AuAsTe in Pca2₁ was studied in r2SCAN+D4, where its exfoliation energy equals 23.8 meV/Å². LiHS·H2O in Cmc21 was studied in optB86b-vdW, where its exfoliation energy equals 14.1 meV/Å². Within r2SCAN+rVV10, La₂GeBr₂ in P3̄m1 is found to have an exfoliation energy of 12.3 meV/Å². Within r2SCAN+rVV10, CuCl2 in C2/c is found to have an exfoliation energy of 5.6 meV/Å².